Calculated properties

## Fe2Pd4Se3S in Cm
HSE06 hybrid DFT results
remark: doubtful: it includes the strain energy of another functional's geometry
E_mix (ref. FePd₂Se₂ and FePd₂S₂, both Ibam): 130.4 meV atom⁻¹